We ran r²SCAN+rVV10 on AgIn2AsSe2 (I-4m2) and found that its modulus of rigidity is 16 GPa and its Young's modulus is 44 GPa.
We ran r2SCAN on YMo6Se8 (yttrium molybdenum selenide) (#148) and found that its mass per unit volume is 6.97 g/cm3, its energy relative to the most stable decomposition products is 13 meV/atom, its cohesive energy is 4.71 eV per atom and its DOS at the Fermi level is 0.50 per eV per atom.
When C2N2TaTi3 (#166) is calculated with PBEsol, the ΔH_f is -1.4 eV per atom.
When PtSc7Cl12 (R-3) is calculated with r2SCAN, the closest Pt–Sc contact distance is 2.52 Å and the closest Sc–Cl contact distance is 2.58 Å.
We ran r2SCAN on In2GaAl2Sb5 (I-4m2) and found that its ΔH_f is -0.2 eV per atom.
We ran MACE-MPA-0 (machine-learned potential) on LiGaSnSe4 (lithium gallium tin selenide) (#82) and found that its ΔH_f is -0.7 eV per atom.
When Y2Zn16In intermetallic (#160) is calculated with phonons alone in r²SCAN, at 300 K, the electron mean free path λ at 300 K (r2SCAN, with any SOC correction) is 14.0 nm and the ρ_ph(300 K) from r2SCAN with any SOC correction is 15.83 μΩ·cm.
We ran PET-MAD-S 1.6 (machine-learned potential) on Ti3CuN2 (titanium copper nitride) (#194) and found that its lowest q = 0 optical phonon frequency ν_opt (minus sign if imaginary) is 48.21 cm^-1.